DFT results

a-GeAsTe (atomic ratio Ge:As:Te = 36:25:39) by r²SCAN with HSE06's shift (remark: a learned potential made the glass) -> index of refraction (n) for 1550 nm light 4.395
a-GeAsTeSe (atomic ratio Ge:As:Te:Se = 22:19:28:31) by r²SCAN with HSE06's shift (remark: a learned potential made the glass) -> index of refraction (n) for 1550 nm light 3.240
a-GeSbTe (atomic ratio Ge:Sb:Te = 32:15:53) by r²SCAN with HSE06's shift (remark: a learned potential made the glass) -> index of refraction (n) for 1550 nm light 4.809
amorphous Ge42As7Te29Se22 by r²SCAN with HSE06's shift (remark: a learned potential made the glass) -> index of refraction (n) for 1550 nm light 4.020